First-principles data

Task: estimate the PBEsol result for AgPbSeF [No. 129].
Answer: ΔEf -1.03 eV/atom

Experiment gives PdAl (phase not stated) a formation enthalpy of -39 kcal/mol (298 K).
Q: What does OFR2 give for FeSi-type PdAl?
A: The ΔEf is -0.90 eV/atom.